First-principles data

We ran SOGGA on an antimony-on-vanadium substitution (Sb<sub>V</sub>) (12-fold site) in V<sub>3</sub>B<sub>2</sub> [P4/mbm] (1/18 substitution) (remark: doubtful: it includes the strain energy of another functional's geometry) and found that its substitution energy is 2.52 eV.
We ran HSE06 hybrid DFT on a sodium-on-molybdenum substitution (Na<sub>Mo</sub>) in alpha-MoB<sub>2</sub> (1/18 substitution) and found that its substitution energy is 0.59 eV.
We ran r2SCAN meta-GGA on a silver-on-platinum substitution (Ag<sub>Pt</sub>) (11-fold site) in Pt<sub>7</sub>ZnSi<sub>2</sub> [I4/mmm] (1/21 substitution) and found that its substitution energy is 0.79 eV.
When a cadmium-on-gallium substitution (Cd<sub>Ga</sub>) (site 5 of 6) in Ga<sub>6</sub>AlSb<sub>7</sub> [P1] (1/12 substitution) is calculated with PET-OMAD-S (machine-learned potential), the substitution energy is 0.60 eV.
When a niobium-on-tantalum substitution (Nb<sub>Ta</sub>) in HfTaSnSe<sub>6</sub> [P3m1] (1/4 substitution) is calculated with DFT-LDA (remark: doubtful: it includes the strain energy of another functional's geometry), the substitution energy is -0.30 eV.
When a lutetium-on-barium substitution (Lu<sub>Ba</sub>) (8-fold site) in Ba<sub>3</sub>SiO<sub>5</sub> [I4/mcm] (1/12 substitution) is calculated with BEEF-vdW (remark: doubtful: it includes the strain energy of another functional's geometry), the substitution energy is 1.42 eV.
When a hafnium-on-lanthanum substitution (Hf<sub>La</sub>) in La<sub>2</sub>Ir<sub>2</sub>Cu [C2/m] (1/12 substitution) is calculated with PET-MAD-S 1.6 (machine-learned potential), the substitution energy is 0.28 eV.
We ran MS1 on a tantalum-on-platinum substitution (Ta<sub>Pt</sub>) (site 1 of 3) in PtS [P4<sub>2</sub>/m] (1/16 substitution) (remark: doubtful: it includes the strain energy of another functional's geometry) and found that its substitution energy is 1.05 eV.
When a hafnium-on-niobium substitution (Hf<sub>Nb</sub>) (next to 3 C and 3 N) in Zr<sub>3</sub>Nb<sub>2</sub>CN<sub>4</sub> [Cm] (1/6 substitution) is calculated with r²SCAN+SOC, the substitution energy is -1.22 eV.
We ran DFT (PBEsol) on Bi substituting for As (next to 1 Al and 3 Ga) in Ga5Al3As8 [P-4m2] (1 in 32) and found that its substitution energy is 1.22 eV.
We ran DFT (PBEsol) on a cadmium-on-gallium substitution (Cd<sub>Ga</sub>) (9-fold site) in SrAu<sub>6</sub>Ga<sub>4</sub> [P-6m2] (1/12 substitution) and found that its substitution energy is 0.42 eV.
When Na substituting for Zr in ZrS [P4/nmm] (1 in 16) is calculated with r²SCAN+SOC (remark: doubtful: it includes the strain energy of another functional's geometry), the substitution energy is 0.08 eV.
When an arsenic-on-selenium substitution (As<sub>Se</sub>) in Zn<sub>3</sub>Se<sub>2</sub>Te [I-4m2] (1/10 substitution) is calculated with optB88-vdW (remark: doubtful: it includes the strain energy of another functional's geometry), the substitution energy is 1.79 eV.
When a silver-on-copper substitution (Ag<sub>Cu</sub>) (site 4 of 4) in Mo<sub>3</sub>Cu<sub>4</sub>Al<sub>4</sub> [Cm] (1/12 substitution) is calculated with DFT (PBEsol), the substitution energy is 0.74 eV.
When Si substituting for Ge in ScFeGe [I4/mmm] (1 in 10) is calculated with r2SCAN meta-GGA (remark: doubtful: it relaxed to a cell whose proportions differ from the given one's by over 8%), the substitution energy is -0.04 eV.
We ran r2SCAN meta-GGA on a tin-on-indium substitution (Sn<sub>In</sub>) (site 1 of 5) in In<sub>5</sub>AlAs<sub>2</sub>Sb<sub>4</sub> [Pm] (1/10 substitution) (remark: doubtful) and found that its substitution energy is 0.95 eV.